DFT results

SrMg<sub>2</sub>O<sub>3</sub> (space group No. 71), T = 300 K by DFT (r2SCAN) -> κ<sub>L</sub>,a 10 W/(m K), lattice thermal conductivity along [010] 14 W/(m K), κ<sub>lat</sub> (c axis) 9.4 W/(m K)
Ba<sub>2</sub>PtZn (space group No. 160) by DFT (r2SCAN) -> modulus of rigidity 7 GPa, Young's modulus 18 GPa
ordered Hf<sub>0.25</sub>Zr<sub>0.75</sub>P (space group No. 156), V<sub>Zr</sub><sup>0</sup> (site 3 of 3), 32-atom host supercell by DFT (r2SCAN) -> electronic density of states near the Fermi level (within about 0.4 eV) 0.342 states/eV per atom
C10H7ClN4 (space group P-1) by hybrid DFT (HSE06) -> computed minimum direct band gap 3.98 eV, computed SOC-corrected band gap 3.98 eV